With r2SCAN meta-GGA, we obtain for Li3Au2As2 [R-3m] a density ρ of 7.36 g/cc, an atomization energy per atom of 2.99 eV atom⁻¹ and a N(EF) of 0.28 per eV per atom.
With DFT (PBEsol), we obtain for Ca4Cu3H12 [Im-3m] a density ρ of 3.41 g/cc and a N(EF) of 0.14 per eV per atom.